Computed values

crystal, space group, theory, result
AuIn₂SnBi intermetallic, P3m1, LDA, cell volume 131.2 Å³; number of atoms in the cell 5
Zr2Pd2AlSb, I-42d, r²SCAN+rVV10, volume of the unit cell (Z = 4) 490.9 Å³